DFT results

formula, space group, functional, result
ScAuP2, P4/nmm, r2SCAN meta-GGA, unit cell volume 137.0 Å³; number of formula units Z 2
Cs8Ta7SbF48, R-3, r2SCAN meta-GGA, unit cell volume (hexagonal axes) 3485 Å³; number of formula units Z 3
Ag₂MnCl₄, I4̄, PET-OMat-S (machine-learned potential), cell volume V 402.7 Å³; number of formula units Z 2
ScZnAlO4, Imma, SevenNet-l3i5 (machine-learned potential), volume of the conventional unit cell (Z = 4) 307.7 Å³